DFT results

Mg5Te4S (space group P3m1) was studied in r²SCAN+rVV10, where its average on-site harmonic force constant for magnesium equals 84 N/m, its average on-site harmonic force constant for tellurium equals 99 N/m and its average on-site harmonic force constant for sulfur equals 87 N/m.
minyulite (KAl2(PO4)2(OH)·4H2O) was studied in r²SCAN+rVV10, where its average on-site harmonic force constant for potassium equals 45 N/m, its average on-site harmonic force constant for aluminum equals 349 N/m, its average on-site harmonic force constant for hydrogen equals 256 N/m, its average on-site harmonic force constant for phosphorus equals 1058 N/m and its average on-site harmonic force constant for oxygen equals 442 N/m.
strontium monoxide (space group P63/mmc, no. 194) was studied in r2SCAN meta-GGA, where its average on-site harmonic force constant for strontium equals 125 N/m and its average on-site harmonic force constant for oxygen equals 91 N/m.
Cs4HF3 (space group Pm-3m) was studied in r²SCAN+rVV10, where its average on-site harmonic force constant for cesium equals 33 N/m, its average on-site harmonic force constant for hydrogen equals 26 N/m and its average on-site harmonic force constant for fluorine equals 27 N/m.
Within r2SCAN meta-GGA, Li5 O6 Re1 (space group C2/m, no. 12) is found to have an average on-site harmonic force constant for lithium of 58 N/m, an average on-site harmonic force constant for rhenium of 789 N/m and an average on-site harmonic force constant for oxygen of 232 N/m.
Mn2 Se6 V1 (space group C2/m, no. 12) was studied in r²SCAN+rVV10, where its average on-site harmonic force constant for manganese equals 163 N/m, its average on-site harmonic force constant for vanadium equals 96 N/m and its average on-site harmonic force constant for selenium equals 109 N/m.
Within r²SCAN+U, Ni3 O4 (space group Cmmm, no. 65) is found to have an average on-site harmonic force constant for nickel of 342 N/m and an average on-site harmonic force constant for oxygen of 234 N/m.
Within r2SCAN meta-GGA, SrAlRuO6 (space group P312) is found to have an average on-site harmonic force constant for strontium of 79 N/m, an average on-site harmonic force constant for aluminum of 290 N/m, an average on-site harmonic force constant for ruthenium of 653 N/m and an average on-site harmonic force constant for oxygen of 219 N/m.
Hg1 In1 (space group R-3m, no. 166) was studied in r2SCAN meta-GGA, where its average on-site harmonic force constant for mercury equals 40 N/m and its average on-site harmonic force constant for indium equals 37 N/m.
Within r2SCAN meta-GGA, B4 Ir5 (space group P63/mmc, no. 194) is found to have an average on-site harmonic force constant for iridium of 291 N/m and an average on-site harmonic force constant for boron of 141 N/m.
Within r²SCAN+rVV10, Hf1 La3 Sb5 (space group P63/mcm, no. 193) is found to have an average on-site harmonic force constant for lanthanum of 92 N/m, an average on-site harmonic force constant for hafnium of 143 N/m and an average on-site harmonic force constant for antimony of 95 N/m.